Calculated properties

With r²SCAN+rVV10, we obtain for P63/mmc Dy(10-10) on Pnna GeAsSe(001) (remark: this method failed a lab check: work of separation) an interfacial work of separation of 3.75 J m-2.

With r²SCAN+rVV10, we obtain for Ba(110)/GaN(11−20) (remark: this method failed its lab check) an interfacial work of separation of 1.52 J m-2, a min(W_sep, 2γ_metal) of 0.80 J m-2 and a Young contact angle θY of 0 degrees.

With r²SCAN+rVV10, we obtain for hexagonal TaB2(10-11)/rhombohedral Ag3AsSe3(11-20) (remark: this method failed a lab check: work of separation) an interfacial work of separation of 1.30 J m-2.

With r²SCAN+rVV10, we obtain for orthorhombic Y4C5(110)/cubic Mo3Ge(100) an interfacial work of separation of 2.82 J m-2, a shortest distance across the interface of 1.99 angstrom and a contact potential difference V_CPD of -0.36 eV.

With r²SCAN+rVV10, we obtain for bcc Li(100)/tetragonal Mo5Ge3(100) an interfacial work of separation of 2.01 J m-2, a shortest distance across the interface of 2.44 angstrom and a contact potential difference V_CPD of -1.07 eV.

Calculations on cubic Gd2O3(110)/cubic MgS(100) with r²SCAN+rVV10 yield an interfacial work of separation of 1.24 J m-2, a shortest distance across the interface of 2.04 angstrom and an interface dipole potential of -2.36 eV.

Calculations on hexagonal La(0001)/cubic ScAl3(111) with r²SCAN+rVV10 yield an interfacial work of separation of 2.07 J m-2, a shortest distance across the interface of 3.01 angstrom and a contact potential difference V_CPD of -1.03 eV.

With r²SCAN+rVV10, we obtain for Cmcm Hf3AlN(021) on P-421m BaS3(001) (remark: this method failed a lab check: work of separation) an interfacial work of separation of 3.73 J m-2.

With r²SCAN+rVV10, we obtain for tetragonal ThOS(001)/monoclinic HfSe3(001) an interfacial work of separation of 0.29 J m-2, a shortest distance across the interface of 3.40 angstrom and an interface dipole potential of 0.26 eV.

Calculations on CrB-type NiB(111)/orthorhombic AlGaN2(010) [wurtzite (10-10)] with r²SCAN+rVV10 (remark: this method failed a lab check: work of separation) yield an interfacial work of separation of 2.44 J m-2.

Calculations on orthorhombic TlF(001)/orthorhombic OsP2(001) with r²SCAN+rVV10 yield an interfacial work of separation of 0.91 J m-2, a shortest distance across the interface of 2.12 angstrom and an interface dipole potential of -1.20 eV.

Calculations on Pb(111)/TiAl-terminated Ti3AlC(001) with r²SCAN+rVV10 (remark: this method failed its lab check) yield an interfacial work of separation of 1.72 J m-2, a min(W_sep, 2γ_metal) of 0.93 J m-2 and a Young contact angle θY of 0 degrees.

Calculations on cubic ZrIr3(110)/B2 TiTc(110) with r²SCAN+rVV10 yield an interfacial work of separation of 5.44 J m-2, a shortest distance across the interface of 2.42 angstrom and a contact potential difference V_CPD of 0.201 eV.

With r²SCAN+rVV10, we obtain for Ni(001)/Nb-terminated Nb2AlC(0001) (remark: this method failed its lab check) an interfacial work of separation of 5.44 J m-2, a min(W_sep, 2γ_metal) of 5.44 J m-2 and a Young contact angle θY of 30 degrees.

Calculations on Ag(111) on InTaO4(010) (wolframite structure) with r²SCAN+rVV10 (remark: this method failed a lab check: a work of adhesion's change between two substrates) yield an interfacial work of separation of 1.01 J m-2, a min(W_sep, 2γ_metal) of 1.01 J m-2 and a Young contact angle θY of 100 degrees.

With r²SCAN+rVV10, we obtain for monoclinic Nb2Se3(10-1)/orthorhombic SrCO3(101) (remark: this method failed a lab check: work of separation) an interfacial work of separation of 0.39 J m-2.